Computed values

| Compound | Functional | Remark | Result |
|---|---|---|---|
| film of hexagonal Ru (10-11) on monoclinic HfSe3 (001) | r2SCAN+rVV10 | this method failed a lab check: work of separation | work of separation W_sep 1.89 J/m^2 |
| film of tetragonal WSi2 (001) on cubic LaSb (100) | r2SCAN+rVV10 | - | work of separation W_sep 1.86 J/m^2; smallest cross-interface atomic separation 3.07 angstrom; interfacial contact potential 0.687 eV |
| film of cubic Na (100) on tetragonal Mo2N (001) | r2SCAN+rVV10 | - | work of separation W_sep 1.14 J/m^2; smallest cross-interface atomic separation 2.56 angstrom; interfacial contact potential -1.06 eV |
| film of tetragonal BaTiO3 (210) on rhombohedral RbYS2 (10-14) | r2SCAN+rVV10 | - | work of separation W_sep 1.41 J/m^2; smallest cross-interface atomic separation 2.26 angstrom; interfacial dipole shift 0.16 eV |
| Fm-3m Ni(110) on R-3c GaF3(10-14) | r2SCAN+rVV10 | this method failed a lab check: work of separation | work of separation W_sep 1.03 J/m^2 |
| film of orthorhombic Sc2Se3 (001) on orthorhombic InOF (100) | r2SCAN+rVV10 | - | work of separation W_sep 1.19 J/m^2; smallest cross-interface atomic separation 1.96 angstrom; interfacial dipole shift -0.66 eV |
| film of monoclinic MoO2 (010) on orthorhombic NiB (010) | r2SCAN+rVV10 | - | work of separation W_sep 0.799 J/m^2; smallest cross-interface atomic separation 1.44 angstrom; interfacial contact potential 0.787 eV |
| film of rhombohedral RbDyO2 (0001) on cubic InP (110) | r2SCAN+rVV10 | - | work of separation W_sep 0.250 J/m^2; smallest cross-interface atomic separation 3.59 angstrom; interfacial dipole shift -2.37 eV |
| film of trigonal BaMg2Sb2 (10-11) on hexagonal BeO (11-20) | r2SCAN+rVV10 | - | work of separation W_sep 0.35 J/m^2; smallest cross-interface atomic separation 2.25 angstrom; interfacial dipole shift 0.41 eV |
| film of hexagonal VB2 (10-11) on rhombohedral Bi2Te2Se (0001) | r2SCAN+rVV10 | this method failed a lab check: work of separation | work of separation W_sep 0.55 J/m^2 |
| Ti(0001) on Sc2Si2O7(110) (thortveitite structure) | r2SCAN+rVV10 | this method failed its lab check | work of separation W_sep 1.90 J/m^2; metal–substrate work of adhesion W_a (not exceeding 2σ_metal) 1.90 J/m^2; contact angle θ 102 degrees |
| film of orthorhombic K2S3 (010) on tetragonal Cu2ZnSnS4 (001) | r2SCAN+rVV10 | - | work of separation W_sep 0.928 J/m^2; smallest cross-interface atomic separation 2.24 angstrom |